Crystal  Space group  Theory  Volume per atom [Å³/atom]
AuCuLa₂  P4/mmm  DFT-r2SCAN  25.6